At the r²SCAN level, LaEuAg2Cu2Ge4 (C222) (remark: another spin order may be lower) shows a magnetic moment of 6.92 μB per formula unit.
At the N12 level, rhombohedral CoSnF6 (#148) (remark: other calculations of this phase find no net moment) shows a magnetic moment of 3.00 μB per formula unit.
At the r²SCAN level, La3AgGeO7 (P63) shows a magnetic moment of 0.00 μB per formula unit.
According to r2SCAN0, cubic BaSr26O27 (#225) has a magnetic moment of 0.00 μB per formula unit.
At the r2SCAN+rVV10 level, hexagonal YNiIn (#189) shows a magnetic moment of 0.00 μB per formula unit.
At the r2SCAN+rVV10 level, orthorhombic HfSn2S4 (#62) shows a magnetic moment of 0.00 μB per formula unit.
According to r2SCAN+rVV10, Sn2TaO6 (Pnna) has a magnetic moment of 0.00 μB per formula unit.
At the r2SCAN+U level, Cu2FeAlO5 (Cmcm) shows a magnetic moment of 0.00 μB per formula unit.
According to r²SCAN, orthorhombic EuAcO3 (#62) has a magnetic moment of 6.0 μB per formula unit.
According to r²SCAN, trigonal TaFe2Rh (#156) (remark: the magnetic order is undecided) has a magnetic moment of 0.00 μB per formula unit.
At the rev-vdW-DF2 level, MnFePt2Ni8 (C2/m) (remark: another spin order may be lower) shows a magnetic moment of 11.83 μB per formula unit.
According to PBE+U, rhombohedral Eu2Fe12Co5 (#166) (remark: another spin order may be lower) has a magnetic moment of 24.09 μB per formula unit.
At the r2SCAN+U+rVV10 level, trigonal CsNiIrBr6 (#149) shows a magnetic moment of 2.00 μB per formula unit.
According to r²SCAN, monoclinic RbLi4Br5 (#5) has a magnetic moment of 0.00 μB per formula unit.
At the r2SCAN+rVV10 level, hexagonal ZrCrN2 (#187) (remark: another spin order may be lower) shows a magnetic moment of 2.22 μB per formula unit.
At the r²SCAN level, rhombohedral NaBiAl2O6 (#146) shows a magnetic moment of 0.00 μB per formula unit.
According to GGA-PBEsol, orthorhombic MnFe5Ga6 (#71) (remark: not the ground state) has a magnetic moment of 10.73 μB per formula unit.
At the r2SCAN+U level, tetragonal LiCr(TeO3)2 (#122) shows a magnetic moment of 3.0 μB per formula unit.
At the HSE12s level, FeNi2HgN (P4/mmm) (remark: doubtful; another spin order may be lower) shows a magnetic moment of 2.04 μB per formula unit.
According to r²SCAN, NiGe64 (R-3m) has a magnetic moment of 0.00 μB per formula unit.
At the HSE level, Ra2SrF6 (Immm) shows a magnetic moment of 0.00 μB per formula unit.
At the r2SCAN+rVV10 level, orthorhombic CsTmCdTe3 (#63) (remark: 4f moments left out) shows a magnetic moment of 0.00 μB per formula unit.
According to LDA+U, trigonal H2NiO2 (#164) (remark: other calculations of this phase find no net moment) has a magnetic moment of 2.0 μB per formula unit.
According to GGA-PBEsol, hexagonal GdCuSi (#194) has a magnetic moment of 7.07 μB per formula unit.